DFT results

When a strontium-on-magnesium antisite defect in SrMg$_3$SiN$_4$ (I4$_1$/a) (Wyckoff site 16f, x = 0.03, y = 0.4, z = 0.06) is calculated with r2SCAN with HSE06 band edges, the zero-phonon line for electron capture in charge state +1 is 2.96 eV, the relaxation energy E$_{rel}$ (electron capture, initial charge +1) is 0.83 eV, the mean energy of the phonons coupled to electron capture by a center of charge +1 is 68 meV, the lower bound on the Huang–Rhys factor S for electron capture in charge state +1 is 12.3, the classical electron capture barrier for charge state +1 is 1.35 eV and the peak photon energy emitted if electron capture by the +1 charge state is radiative is 2.12 eV.

We ran r2SCAN+rVV10 with HSE06 band edges on Mg vacancy in MgZnTeSe (R3m) (remark: further charges may be stable) and found that its zero-phonon line for electron capture in charge state -1 is 1.62 eV, its relaxation energy E$_{rel}$ (electron capture, initial charge -1) is 0.47 eV, its mean energy of the phonons coupled to electron capture by a center of charge -1 is 17 meV, its lower bound on the Huang–Rhys factor S for electron capture in charge state -1 is 28.4, its classical electron capture barrier for charge state -1 is 0.70 eV and its peak photon energy emitted if electron capture by the -1 charge state is radiative is 1.15 eV.

We ran r2SCAN with HSE06 band edges on germanium incorporated on the arsenic sublattice in FeSi$_4$As$_4$ (P1) (site 1a: 0.33 0.23 0.77) (remark: further charges may be stable) and found that its zero-phonon line for electron capture in charge state 0 is 0.90 eV, its relaxation energy E$_{rel}$ (electron capture, initial charge 0) is 0.11 eV, its mean energy of the phonons coupled to electron capture by a center of charge 0 is 38 meV, its lower bound on the Huang–Rhys factor S for electron capture in charge state 0 is 2.9, its classical electron capture barrier for charge state 0 is 1.40 eV and its peak photon energy emitted if electron capture by the 0 charge state is radiative is 0.79 eV.

When interstitial H in Cu2In2TeS3 (C2) is calculated with r2SCAN with HSE06 band edges (remark: further charges may be stable), the zero-phonon transition energy for hole capture by the q = -1 defect is 0.83 eV, the E$_{rel}$ (h⁺ capture at q = -1) is 0.15 eV and the peak emission energy E$_{em}$ for hole capture at charge -1 (if radiative) is 0.68 eV.